Calculated properties

- quartz (SiO<sub>2</sub>) [P3<sub>2</sub>21], at 4.5 GPa: PET-OMAD-S (machine-learned potential) entropy S at T = 298.15 K 41.85 J/(mol K); vs experimental value: SiO2 (quartz, P3121) at ambient pressure: standard entropy 41.4 J/(mol K) (298 K, calorimetry)
- GeSiC<sub>2</sub> [R3m]: r2SCAN entropy S at T = 298.15 K 43.16 J/(mol K)